First-principles data

crystal & space group & functional & result \\
\hline
AlGa4N5 & R3m, rhombohedral & PET-OMAD-S (machine-learned potential) & unit-cell volume (hexagonal axes, 30 atoms) 336.1 Å³ \\
SnZnZr & P63/mmc, hexagonal & HSE06 & unit-cell volume (Z = 2) 118.2 Å³; volume per atom 19.69 Å³ \\